Task: estimate the r²SCAN result for Ni12DyB6 (R-3m, rhombohedral).
Answer: DOS(EF) 0.47 per eV per atom

Task: estimate the r²SCAN result for Ga5Co6Sc (Cmmm, orthorhombic).
Answer: DOS(EF) 0.30 per eV per atom

Task: estimate the r²SCAN result for InCuTh (F-43m, cubic).
Answer: DOS(EF) 0.10 per eV per atom

Task: estimate the r²SCAN result for AlIr5Sc4 (P4/mmm, tetragonal).
Answer: DOS(EF) 0.16 per eV per atom

Task: estimate the r²SCAN result for In4AgPd3Ba2 (P-4m2, tetragonal).
Answer: DOS(EF) 0.54 per eV per atom

Q: What does r²SCAN give for InSc2 (P63/mmc, hexagonal)?
A: The DOS(EF) is 0.88 per eV per atom.

Q: What does r²SCAN give for epsilon-Cu3Sn (Pmmn)?
A: The DOS(EF) is 0.26 per eV per atom.

Q: What does r²SCAN give for Ir2La2Si2C (C2/m, monoclinic)?
A: The DOS(EF) is 0.54 per eV per atom.